{"formula": "PbNb2O6", "sg": "P-31m", "xc": "GGA-PBEsol", "calculated density [g/cm^3]": 6.328, "avg. NN distance r_NN [Å]": 2.047, "lattice constant a [Å]": 5.304, "length of lattice vector c [Å]": 5.266, "mean Nb-site bond distance (CN = 6) [Å]": 1.985, "experimental value": "PbNb2O6 (phase not stated): density 6.6 g/cm³ (298 K)"}
{"formula": "Th3O4TeSe", "sg": "I4mm, no. 107", "xc": "r2SCAN meta-GGA", "calculated density [g/cm^3]": 9.39, "decomposition energy ΔE_d (compound minus competing phases) [meV per atom]": 18, "cohesive energy [eV/atom]": 7.20}